Within r²SCAN+rVV10 and r²SCAN, palladium selenite (P2_1/m, No. 11) is found to have an average LO phonon energy of 60 meV.